Simulation summary

r2SCAN+rVV10 gives C12H22ClNO4 (P21) an electron m* (∥ a) of 17 m0 and an electron effective mass along the b axis of 46 m0.